{"formula": "SnC", "sg": "#166", "xc": "PET-MAD-S 1.6 (machine-learned potential)", "unit cell volume (hexagonal axes, 12 atoms) [Å³]": 197.6}
{"formula": "CoCrO(PO4)", "sg": "#15", "xc": "r²SCANh", "unit cell volume (Z = 4) [Å³]": 341.8}
{"formula": "Ta2RuNiSn2", "sg": "I-42d", "xc": "MACE-MPA-0 (machine-learned potential)", "volume of the conventional unit cell (24 atoms) [Å³]": 451.0, "volume per atom [Å³]": 18.79}
{"formula": "Ni3TiO5", "sg": "#2", "xc": "r²SCAN+U", "unit cell volume (54 atoms) [Å³]": 530.8, "volume per atom [Å³]": 9.830}
{"formula": "C12H16Cl2CuN4O8", "sg": "P-1", "xc": "LDA", "remark": "doubtful", "volume of the conventional unit cell (43 atoms) [Å³]": 374.2}
{"formula": "LiZrPdAl", "sg": "F-43m", "xc": "PBEsol", "unit cell volume (Z = 4) [Å³]": 250.6}
{"formula": "TlCaF3", "sg": "#74", "xc": "r²SCAN+rVV10", "cell volume V [Å³]": 341.2, "number of formula units Z": 4}
{"formula": "Pt3AgSn6", "sg": "#164", "xc": "r2SCAN", "conventional cell volume (10 atoms) [Å³]": 226.0}
{"formula": "Pb2MnTeO6", "sg": "#225", "xc": "vdW-DF2", "remark": "not the ground state; doubtful", "unit cell volume [Å³]": 566.7, "number of atoms in the cell": 40}
{"formula": "YTi15S32", "sg": "#166", "xc": "r²SCANh", "conventional cell volume (hexagonal axes, Z = 3) [Å³]": 2897}
{"formula": "TaAu2Pd", "sg": "#59", "xc": "r2SCAN", "unit cell volume (8 atoms) [Å³]": 132.8}
{"formula": "Y2Co15Zn2", "sg": "#166", "xc": "r2SCAN", "unit cell volume (hexagonal axes, 57 atoms) [Å³]": 738.1}